Calculated properties

ordered Sn0.5Ge0.5S (Cm, no. 8) / PET-OMat-S (machine-learned potential) / cell volume V: 187.0 Å³ / number of atoms in the cell: 8
Sc8SeS5 (Immm, no. 71) / MACE-MPA-0 (machine-learned potential) / unit-cell volume: 543.8 Å³ / number of formula units Z: 2
Lu3TeS2 (P-3m1) / r2SCAN+SOC / volume of the conventional unit cell (6 atoms): 130.3 Å³
La3WO6(BO3) (P63, no. 173) / HSE06 / volume of the unit cell: 379.7 Å³ / number of formula units Z: 2
fluorite-type Al2Cu / PBEsol / unit-cell volume: 188.1 Å³ / number of formula units Z: 4
NbMoAl2 (P4mm, no. 99) / TM / unit cell volume (Z = 1): 64.24 Å³ / volume per atom: 16.06 Å³
Pb2GeTe3 (C2/m, no. 12) / PBEsol / cell volume: 369.4 Å³ / number of atoms in the cell: 12
HoAsO4 (I41/amd, no. 141) / r2SCAN+rVV10 / unit-cell volume (Z = 4): 306.2 Å³
MgAgP (P4/nmm) / r2SCAN0 / cell volume V (6 atoms): 104.8 Å³
PtSn2 (Pnnm, no. 58) / OFR2 / cell volume: 137.2 Å³ / number of atoms in the cell: 6
Au3Ge (Pm-3m, no. 221) / r2SCAN / volume of the conventional unit cell: 71.36 Å³ / number of formula units Z: 1 / volume per atom: 17.84 Å³
Li3Ni4Ga2 (P-3m1, no. 164) / r2SCAN / cell volume (Z = 1): 102.7 Å³ / volume per atom: 11.41 Å³
Cd2ZnTe3 (Immm) / SevenNet-0 (machine-learned potential) / cell volume (Z = 2): 327.1 Å³ / volume per atom: 27.25 Å³
Na2HgBr2Cl2 (Cmmm) / LDA / volume of the conventional unit cell (Z = 2): 348.8 Å³ / volume per atom: 24.91 Å³
Ba2UCmO6 (Fm-3m) / r2SCAN+U / unit cell volume (40 atoms): 699.6 Å³
NbMoO4 (I-4m2) / r2SCAN / unit cell volume (Z = 2): 135.2 Å³
delafossite AgCoO2 (R-3m, no. 166) / r2SCAN / conventional cell volume (hexagonal axes): 130.4 Å³ / number of atoms in the cell: 12
SrCa2Tl2As4 (C2/m, no. 12) / r2SCAN / volume of the unit cell (18 atoms): 541.0 Å³
La3GeN (Pm-3m, no. 221) / PET-OMat-S (machine-learned potential) / unit-cell volume (5 atoms): 127.1 Å³
Ba2Zn2SiPb (P-6m2, no. 187) / MACE-MPA-0 (machine-learned potential) / unit-cell volume: 184.3 Å³ / number of atoms in the cell: 6
Ra4In7AlTe16 (Pm, no. 6) / r2SCAN+rVV10 / cell volume: 1100 Å³ / number of formula units Z: 1
MgAu2GeS2Se2 (C2) / PBEsol / unit cell volume (16 atoms): 371.8 Å³
NiFeTe (R3m, no. 160) / r2SCAN / unit cell volume (hexagonal axes, Z = 3): 152.3 Å³
Si2Te (P2/c, no. 13) / optB86b-vdW / unit cell volume: 151.6 Å³ / number of formula units Z: 2